DFT-PBEsol run on TlHfS₂Cl [P2₁/m] finished: volume of the conventional unit cell = 254.9 Å³, number of formula units Z = 2
DFT-r2SCAN run on iron platinum (FePt) [Pm3̄m] (remark: not the ground state) finished: volume of the unit cell = 28.37 Å³, number of atoms in the cell = 2
r2SCAN+D4 run on aluminum orthophosphate (AlPO₄) [I4̄] finished: volume of the unit cell = 177.6 Å³, number of atoms in the cell = 12
vdW-DF3-opt1 run on Sb₂Se₂Te [Cm] finished: unit cell volume (10 atoms) = 283.1 Å³
DFT-PBEsol run on In₂AlN₃ [Cmc2₁] finished: unit cell volume (24 atoms) = 325.6 Å³
SevenNet-0+D3(BJ) (machine-learned potential) run on WMoS4 [Pmma] finished: cell volume = 206.5 Å³, number of atoms in the cell = 12
r2SCAN+rVV10 run on Na3Ag3CdBr8 [R-3m] finished: unit cell volume (hexagonal axes, Z = 3) = 1170 Å³
PET-MAD-S 1.6 (machine-learned potential) run on Ca4AsTe2Cl [I4/mmm] finished: unit cell volume = 479.4 Å³, number of formula units Z = 2
DFT-r2SCAN run on Rh₇As₅Se₁₁ [R3] finished: unit-cell volume (hexagonal axes) = 1284 Å³, number of formula units Z = 3
DFT-r2SCAN run on In₂Al₃As₅ [I4̄m2] finished: volume of the unit cell = 498.8 Å³, number of atoms in the cell = 20, volume per atom = 24.94 Å³
r2SCAN+rVV10 run on NiSBr [Pmmn] finished: volume of the unit cell = 119.3 Å³, number of formula units Z = 2
DFT-PBEsol run on Mn2B [I4/mcm] finished: cell volume (Z = 4) = 102.0 Å³
r2SCAN+rVV10 run on GaS₂ [Pbcn] finished: volume of the unit cell = 531.6 Å³, number of formula units Z = 8
PET-OMat-S (machine-learned potential) run on PtNiAl₂ [Pmn2₁] finished: conventional cell volume = 111.9 Å³, number of formula units Z = 2
DFT-r2SCAN run on Cd₂SnGeP₄ [I4̄] finished: unit cell volume (16 atoms) = 383.5 Å³
DFT-PBEsol run on SiSn [F-43m] finished: volume of the conventional unit cell = 215.8 Å³, number of atoms in the cell = 8